First-principles data

When Ti3Cu5 (Cmmm) is calculated with MACE-MPA-0 (machine-learned potential), the cell volume V (Z = 2) is 224.7 Å³ and the volume per atom is 14.04 Å³.
We ran r2SCAN on hexagonal cesium nickel fluoride and found that its cell volume V (Z = 2) is 175.0 Å³.
When Nb4Mo3Ru (Pmmm) is calculated with r2SCAN, the cell volume V is 131.6 Å³ and the number of formula units Z is 1.
When Ga3AlP2Bi2 (Amm2) is calculated with PET-OMat-S (machine-learned potential), the cell volume V (16 atoms) is 427.4 Å³.
We ran r2SCAN on Hf9W4S (P6_3/mmc) and found that its cell volume V is 557.8 Å³ and its number of atoms in the cell is 28.
When KLiS (P4/nmm) is calculated with r2SCAN, the cell volume V is 128.8 Å³, the number of formula units Z is 2 and the volume per atom is 21.47 Å³.
We ran r2SCAN on HoAgSe2 (P2_12_12_1) and found that its cell volume V is 393.0 Å³, its number of formula units Z is 4 and its volume per atom is 24.56 Å³.
When HgCdSeTe (Pmm2) is calculated with r2SCAN, the cell volume V is 129.1 Å³, the number of formula units Z is 1 and the volume per atom is 32.28 Å³.
We ran PBEsol on Sc2PtZn (Fm-3m) and found that its cell volume V is 280.3 Å³ and its number of formula units Z is 4.
When 3R-LaCuO2 is calculated with PET-OMAD-S (machine-learned potential), the cell volume V (hexagonal axes, 12 atoms) is 216.1 Å³.
When Pb4As (I4/mmm) is calculated with PBEsol, the cell volume V (10 atoms) is 279.0 Å³ and the volume per atom is 27.90 Å³.
When Co5Ru3 (P-6m2) is calculated with PBE, the cell volume V (8 atoms) is 97.83 Å³.
When NdMn2AlSn (P4/nmm) is calculated with PBE, the cell volume V (10 atoms) is 213.1 Å³.
We ran r²SCAN+SOC on Ga3InN3As (P3m1) and found that its cell volume V is 120.9 Å³ and its number of atoms in the cell is 8.
When CuNi2SeS2 (Cmc2_1) is calculated with r2SCAN, the cell volume V (Z = 4) is 422.4 Å³.
We ran PBEsol on B-vanadium pentoxide (C2/c) and found that its cell volume V (28 atoms) is 285.5 Å³.